Computed values

Task: estimate the r2SCAN+U result for GaCrWO6 (gallium chromium tungsten oxide) in P42nm, #102.
Answer: separation of the two highest valence bands in the VBM spin channel 0.00 eV

Q: What does PBEsol give for the (110) facet of ZrAgZn2 intermetallic in Fm-3m, #225 (4.5 Å thick film)?
A: The N(E) within ~0.2 eV of E_F is 0.627 states/eV per atom.

Q: What does r²SCAN give for MgCrO3 in R-3?
A: The average volume per atom is 9.8 A^3/atom.

Task: estimate the r²SCAN result for NbMoB2 (niobium molybdenum boride) in Amm2, #38.
Answer: average volume per atom 10.8 A^3/atom

Q: What does r2SCAN+rVV10 give for BiIn2S4 (bismuth indium sulfide) in P4/nnc, #126?
A: The ratio of bulk modulus to shear modulus is 1.52, the speed of sound (longitudinal) is 2.94 km/s, the shear sound velocity is 1.74 km/s, the average acoustic velocity is 1.93 km/s, the characteristic Debye temperature Θ is 191 K and the theoretical minimum κ_L is 0.40 W m-1 K-1.

Q: What does r²SCAN give for Ag4Te (silver telluride) in I4/m, #87?
A: The ρ × λ (worst axis) is 49.1 ×10⁻¹⁶ Ω m².

Task: estimate the r2SCAN+rVV10 result for Ba2Ag3BiSb4 in P-4m2.
Answer: Bi quadrupolar coupling magnitude 519 MHz and max. NQR freq. (Bi) 86.5 MHz

Q: What does r²SCAN give for Mg2IrCu intermetallic in P4/mmm, #123?
A: The Cu quadrupolar coupling magnitude is 25.7 MHz and the max. NQR freq. (Cu) is 12.9 MHz.

Q: What does HSE06 give for RbK2IrH6 (rubidium potassium iridium hydride) in Fm-3m, #225?
A: The computed largest gap near E_F is 4.733 eV and the computed E_gap (HOMO-LUMO) is 4.733 eV.

Task: estimate the r2SCAN+rVV10 result for KCaAcCl6 (potassium calcium actinium chloride) in P-31c, #163.
Answer: occupation n_3p per K atom 6.0, VBM-referenced center of mass of the occupied K 3p partial DOS -10.79 eV, occupation n_6d per Ac atom 1.5, occupation n_5f per Ac atom 0.5, VBM-referenced center of mass of the occupied Ac 5f partial DOS -0.83 eV and occupation n_3p per Cl atom 5.6

Task: estimate the r2SCAN+D3(BJ) result for a free-standing 2D crystal of magnesium telluride in R-3m, #166 (layer count 2).
Answer: cleaving energy 0.22 J m-2

Task: estimate the r²SCAN result for pyrochlore calcium pyrotantalate (-3% [111] uniaxial strain).
Answer: ε_s 81.6
As measured, unstrained Ca2Ta2O7 (monoclinic weberite polytype) has a static permittivity of 22.6 (ceramic, microwave frequency, corrected for porosity).

Q: What does r2SCAN with HSE06 band edges give for Cl replacing O (ClO) in wolframite-type gallium tantalate (4g (0.23, 0.11, 0.92))?
A: The zero-phonon line for hole capture in charge state 0 is 4.14 eV, the relaxation energy for hole capture in charge state 0 is 1.15 eV, the average phonon energy for hole capture in charge state 0 is 66 meV, the lower bound on the HR factor for hole capture at charge 0 is 17.4, the classical barrier ΔE_b for non-radiative hole capture in the 0 charge state is 1.95 eV and the luminescence peak if a centre of charge 0 captures a hole radiatively is 2.99 eV.

Task: estimate the r²SCAN result for the (0001) facet of Ti8Al4CO3 in P-3m1, #164 (top layer Al, then Ti, O, Ti, Al, Ti, O, Ti, Al and Ti).
Answer: E_vac − E_F 4.26 eV

Q: What does r²SCAN give for Sr3MnGe4As2 in P-3m1, #164?
A: The shear elastic modulus is 21 GPa and the E-modulus is 55 GPa.

Q: What does r²SCAN give for the C interstitial (C_i) in Ti8ON3 in C2/m, #12?
A: The E_bind (single C interstitial) is 1.63 eV, the relaxation volume Ω_rel of an interstitial carbon atom is 3.5 Å3 and the total magnetic moment of the cell with one extra C atom relative to the pristine cell is 0.00 μ_B.

Task: estimate the r²SCAN result for Eu3Ir4Ge4 (europium iridium germanide) in I-43m, #217.
Answer: volumetric mass density 11.25 g/cm^3, energy relative to the most stable decomposition products 9 meV atom⁻¹, atomization energy per atom 5.37 eV per atom and density of states at the Fermi level 0.81 per eV per atom

Task: estimate the r2SCAN with HSE06 band edges result for a vacancy on the Na sublattice (VNa) in Na2CaZrSi2O7F2 in P21/c, #14 (4e (0.11, 0.07, 0.12)) (remark: further charges may be stable).
Answer: acceptor ionization energy (0/-) 2.01 eV and E_CBM - E(0/-) 4.72 eV

Q: What does r2SCAN+SOC give for BaAg2Ga2 intermetallic in I4/mmm, #139?
A: The N(E) within ~0.2 eV of E_F is 0.501 states/eV per atom.

Task: estimate the r²SCAN result for Ni3Ir intermetallic in C2/m, #12.
Answer: shear elastic modulus 120 GPa, E-modulus 309 GPa, negative ratio of transverse to axial strain 0.29, volumetric mass density 13.1 g/cm^3, bulk modulus 245 GPa and A_U 0.66

Task: estimate the r²SCAN result for BaPd2Si2 (barium palladium silicide) in C2/c, #15.
Answer: average volume per atom 21.6 A^3/atom

Task: estimate the r²SCAN result for La5Ir2AgIn2 intermetallic in P4/mbm, #127.
Answer: interband contribution to ε_2 at 0.5 eV 91, interband contribution to ε_2 at 0.75 eV 53, interband contribution to ε_2 at 1 eV 37, interband contribution to ε_2 at 1.25 eV 28, interband contribution to ε_2 at 1.5 eV 26 and interband contribution to ε_2 at 2 eV 16

Q: What does r²SCAN give for CsGdW2O8 (cesium gadolinium tungsten oxide) in P-3m1, #164?
A: The average electron effective mass is 1.30 m₀.

Task: estimate the PBE0 result for a N–N defect pair (NO–NO) in cubic scandium oxide in Ia-3, #206.
Answer: E(3+/2+) - E_VBM 2.15 eV, E(2+/+) - E_VBM 3.15 eV and E(+/2-) - E_VBM 3.55 eV